Simulation summary

HfZr2N (C2221) / r²SCAN / volume of the unit cell (16 atoms) 288.2 Å³
NbWGe$_2$Si$_2$ (Cmmm) / GGA-PBEsol / volume of the unit cell (12 atoms) 175.5 Å³